Computed values

At the mBJ level, Sc2Se2Te (Immm) (+0.5% biaxial strain in the (001) plane) shows a hole effective mass (harmonic mean over directions) of 0.295 m0.
According to LDA, NaTaO2 (P6_3/mmc) has a hole effective mass (harmonic mean over directions) of 0.602 m0, a Voigt–Reuss–Hill shear modulus of 122.7 GPa, a Young's modulus (Voigt–Reuss–Hill average) of 299.7 GPa, an elastic tensor component C11 of 437.9 GPa and an elastic tensor component C12 of 121.7 GPa.
According to PBEsol, Al5As2Sb3 (I-4m2) has a hole effective mass (harmonic mean over directions) of 0.183 m0, a Voigt–Reuss–Hill shear modulus of 32.04 GPa, a Young's modulus (Voigt–Reuss–Hill average) of 81.58 GPa, an elastic tensor component C11 of 109.2 GPa and an elastic tensor component C12 of 25.90 GPa.
According to LDA, YNbO4 (C2/m) (remark: doubtful) has a hole effective mass (harmonic mean over directions) of 7.180 m0.